Q: What does DFT-r2SCAN give for the silver zinc gallium oxide AgZn2GaO4 (I222)?
A: The cell volume is 202.5 Å³ and the number of formula units Z is 2.

Task: estimate the DFT-PBEsol result for La2PdCuGe2 (P-6m2).
Answer: cell volume 131.2 Å³ and number of formula units Z 1

Task: estimate the vdW-DF2 result for antifluorite Mg2Ge (Fm-3m).
Answer: cell volume 273.3 Å³ and number of atoms in the cell 12

Q: What does MACE-MPA-0 (machine-learned potential) give for CMo2N2Ta (Amm2)?
A: The cell volume is 124.0 Å³ and the number of atoms in the cell is 12.

Task: estimate the DFT-r2SCAN result for the strontium rhodium tin antimonide Sr2Rh4SnSb3 (P-4m2).
Answer: cell volume (Z = 1) 220.2 Å³

Task: estimate the DFT-r2SCAN result for the zirconium titanium silicide ZrTiSi2 (Pmc21).
Answer: cell volume (8 atoms) 130.6 Å³

Q: What does r2SCAN+D3(BJ) give for the rubidium sodium zinc oxide RbNaZnO2 (I4mm)?
A: The cell volume is 192.8 Å³ and the number of formula units Z is 2.

Task: estimate the DFT-PBEsol result for the Zr-Cd compound ZrCd2 (Fd-3m).
Answer: cell volume (24 atoms) 493.2 Å³

Task: estimate the DFT-r2SCAN result for the Sc-Hg-Ga-Al compound ScHgGaAl (Pmmm).
Answer: cell volume (4 atoms) 73.47 Å³

Task: estimate the DFT-r2SCAN result for Ga3Al5N8 (P3m1).
Answer: cell volume 172.4 Å³ and number of formula units Z 1

Q: What does r2SCAN+U give for the magnesium cobalt iron oxide Mg2CoFeO4 (Imma)?
A: The cell volume is 307.8 Å³, the number of atoms in the cell is 32 and the volume per atom is 9.620 Å³.

Q: What does DFT-PBEsol give for La3LuSSeTe2 (Pm)?
A: The cell volume is 220.8 Å³ and the number of formula units Z is 1.